Calculated properties

Within r²SCAN with spin–orbit coupling, RbK3As2O5 in Cm is found to have a hole-band spin splitting of 0.00 meV and a spin splitting Δ_CB of 0.00 meV.
CsCuThSe3 in Cmcm was studied in r²SCAN with spin–orbit coupling, where its hole-band spin splitting equals 0.00 meV, its valence-band spin-splitting coefficient α equals 0.00 eV Å, its spin splitting Δ_CB equals 0.00 meV and its spin-splitting parameter α of the conduction band equals 0.00 eV Å.
Within r²SCAN with spin–orbit coupling, orthorhombic Ga2GeO4F2 in Pnma is found to have a hole-band spin splitting of 0.00 meV, a valence-band spin-splitting coefficient α of 0.00 eV Å, a spin splitting Δ_CB of 0.00 meV and a spin-splitting parameter α of the conduction band of 0.00 eV Å.
monoclinic C2H2N6 in P2_1/c was studied in r²SCAN with spin–orbit coupling, where its hole-band spin splitting equals 0.00 meV, its valence-band spin-splitting coefficient α equals 0.00 eV Å, its spin splitting Δ_CB equals 0.00 meV and its spin-splitting parameter α of the conduction band equals 0.00 eV Å.